First-principles data

Q: What does GW (G0W0 from r²SCAN) give for Na$_2$In$_3$Br$_5$ in C2/m, #12?
A: The calculated band gap is 3.22 eV.

Q: What does r²SCAN+rVV10 give for C$_{10}$H$_{14}$N$_2$O$_2$S in P$\bar{1}$, #2?
A: The ⟨q$_{Bader}$⟩(C) is 0.03 e, the ⟨q$_{Bader}$⟩(H) is 0.09 e, the ⟨q$_{Bader}$⟩(O) is -1.39 e, the ⟨q$_{Bader}$⟩(N) is -0.91 e and the ⟨q$_{Bader}$⟩(S) is 3.12 e.

Task: estimate the DFT-r2SCAN result for AgAl$_2$Si$_2$As$_5$ in C2, #5.
Answer: mass density 4.39 g/cm³, signed distance to the hull of all other phases (positive above) 48 meV atom⁻¹ and E$_{coh}$ per atom 3.64 eV atom⁻¹

Q: What does DFT-HSE06 give for normal spinel Mg$_2$SnO$_4$?
A: The ε$_{inf}$ is 3.36, the index of refraction is 1.83, the optical anisotropy Δn is 0.000, the normal-incidence reflectivity from ε$_∞$ is 0.086 and the electronic polarisability is 8.27 Å³ per formula unit.

Q: What does HSE06 + spin-orbit coupling give for hole transport in BaPt$_2$S$_4$ in P2$_1$/m, #11?
A: The S at carrier concentration 1e+18 cm⁻³ and T = 600 K is 731 uV/K, the S at carrier concentration 1e+19 cm⁻³ and T = 600 K is 532 uV/K, the S at carrier concentration 1e+20 cm⁻³ and T = 600 K is 334 uV/K and the S at carrier concentration 1e+21 cm⁻³ and T = 600 K is 139 uV/K.

Q: What does DFT-r2SCAN give for Sr$_3$RhZn$_3$ in C2/m, #12?
A: The plasma energy is 2.83 eV, the rms Fermi velocity ⟨v_F²⟩^(1/2) is 3.57 ×10⁵ m/s, the resistivity–mean free path product (ρλ) is 24.9 ×10⁻¹⁶ Ω m², the minimum plasma frequency is 2.20 eV, the plasma frequency along the direction where it is highest is 3.27 eV and the ρλ product along the best axis is 19.9 ×10⁻¹⁶ Ω m².

Q: What does DFT-r2SCAN give for L12 Ni$_3$Pt in Pm$\bar{3}$m, #221 (remark: doubtful)?
A: The average v$_F$ is 2.667 10⁵ m/s.

Q: What does DFT-r2SCAN give for YCoGa in Pnma, #62?
A: The net magnetization is 0.00 μB/atom.

Q: What does r²SCAN with the coupling to phonons give for Zr$_3$N$_2$ in R$\bar{3}$c, #167?
A: The linear specific heat coefficient γ$_{el}$ (r2SCAN, incl. any SOC correction) is 5.93 mJ/(mol K²).

Task: estimate the DFT-r2SCAN result for Sc$_4$CBi$_2$N in P$\bar{3}$m1, #164.
Answer: CIELAB lightness L* 77, color coordinate a* 4, CIE b* 4 and C*$_{ab}$ 6

Q: What does r²SCAN+rVV10 give for amorphous Si51B25Zn24 oxide (remark: a learned potential made the glass)?
A: The ρ is 2.687 g/cm³, the Young's modulus of elasticity is 49.198 GPa, the avg. CN of cations is 3.696, the mean nearest-neighbour bond distance is 1.653 Å and the energy of formation is -2.590 eV atom⁻¹.

Task: estimate the r²SCAN+rVV10 result for TeBr$_2$ in P1, #1.
Answer: ⟨q$_{Bader}$⟩(Te) 0.76 e and ⟨q$_{Bader}$⟩(Br) -0.38 e